First-principles data

ErAlB$_2$O$_6$ (space group R$\bar{3}$) was studied in MGGAC (remark: another spin order may be lower), where its net moment equals 3.0 μB/formula unit.

Fe4CoPdNi2 (space group I4/mmm) was studied in TASK (remark: another spin order may be lower), where its magnetic moment per formula unit equals 15.44 μB.

Pd$_5$SnSe$_2$ (space group I4/mmm) was studied in r2SCAN+rVV10, where its total magnetic moment equals 0.00 μB/formula unit.

Within r²SCAN, ScAlN$_2$ (space group R$\bar{3}$m) is found to have a total spin moment of 0.00 μB per formula unit.

Bi$_2$GeTe$_4$ (space group R$\bar{3}$m) was studied in r2SCAN+rVV10, where its magnetic moment equals 0.00 μB per formula unit.

Within r²SCAN, RbNaAlF$_6$ (space group P312) is found to have a total spin moment per formula unit of 1.00 μB.

Ti$_7$Rh$_{10}$Ga$_3$ (space group P4/mmm) was studied in r²SCAN, where its magnetic moment per formula unit equals 0.00 μB.

CoHPO$_4$·H$_2$O (space group R$\bar{3}$) was studied in r2SCAN+U, where its magnetic moment equals 1.0 μB/formula unit.

Cs2KVI6 (space group Fm-3m) was studied in MS2 (remark: another spin order may be lower), where its magnetic moment per formula unit equals 2.0 μB.

CsCeCdSe$_3$ (space group Cmcm) was studied in r²SCAN, where its net magnetic moment equals 0.00 μB per formula unit.

Within r2SCAN+rVV10, Cs$_2$Ge$_2$S$_5$ (space group C2/c) is found to have a magnetic moment of 0.00 μB/formula unit.

Within r2SCAN+U+rVV10, K$_2$TlCuBr$_5$ (space group Cmc2$_1$) is found to have a total magnetic moment of 0.00 μB/formula unit.

RbCuBr$_3$ (space group I4/mcm) was studied in r2SCAN+rVV10, where its magnetic moment equals 0.00 μB per formula unit.

Within r2SCAN+U, Ra2CaNpO6 (space group C2/m) is found to have a total magnetic moment per formula unit of 0.00 μB.

Rb3CrTe4 (space group I-43m) was studied in HSE (remark: another spin order may be lower), where its net magnetic moment equals 1.00 μB/formula unit.

La$_3$SbSe$_2$ (space group C2/m) was studied in r²SCAN, where its magnetic moment per formula unit equals 0.00 μB.

CrSnS$_2$ (space group R$\bar{3}$m) was studied in r²SCAN (remark: not the ground state), where its net magnetic moment equals 3.00 μB/formula unit.

K2InGaSn4 (space group Cc) was studied in r2SCAN+rVV10, where its total magnetic moment equals 0.00 μB/formula unit.

Sr$_2$Ti$_2$Sb$_2$OF$_2$ (space group I4/mmm) was studied in r²SCAN, where its magnetic moment per formula unit equals 0.00 μB.

Cr4Ga17Ge4 (space group I4/m) was studied in r²SCAN, where its magnetic moment equals 0.00 μB per formula unit.

ZnIn$_2$SnN$_4$ (space group Pc) was studied in r²SCAN, where its total spin moment per formula unit equals 0.00 μB.

Within r2SCAN+rVV10, BiNbO$_4$ (space group C2/c) is found to have a net moment of 0.00 μB per formula unit.

TlAg$_{12}$Ga$_5$B$_6$O$_{24}$ (space group C2) was studied in r2SCANh, where its net moment equals 0.00 μB/formula unit.

Within GGA-PBEsol, IrCo2Cu2Al (space group Imm2) (remark: another spin order may be lower) is found to have a net magnetic moment of 2.68 μB/formula unit.

Within HSE, CrFeO$_3$ (space group R3c) is found to have a total magnetic moment of 0.00 μB per formula unit.

Rb4V2O7 (space group C2/m) was studied in r²SCAN, where its total spin moment equals 0.00 μB per formula unit.

Ni2O2(OH) (space group C2/m) was studied in r2SCAN+U, where its net magnetic moment equals 1.00 μB per formula unit.

orthorhombic LuCrO$_3$ was studied in PBE0 (remark: not the ground state), where its net magnetic moment equals 3.0 μB per formula unit.

Within rev-vdW-DF2, Li$_2$BaZn (space group R3m) is found to have a total spin moment of 0.00 μB per formula unit.

MnNbCl$_6$ (space group P$\bar{3}$1m) was studied in rev-vdW-DF2 (remark: another spin order may be lower), where its total magnetic moment equals 4.0 μB/formula unit.

KZr$_{10}$O$_2$N$_9$ (space group R$\bar{3}$m) was studied in r²SCAN, where its total spin moment per formula unit equals 0.00 μB.

Within r²SCAN, CsRbMn$_2$Zn$_2$As$_4$ (space group C222) is found to have a net magnetic moment of 8.0 μB per formula unit.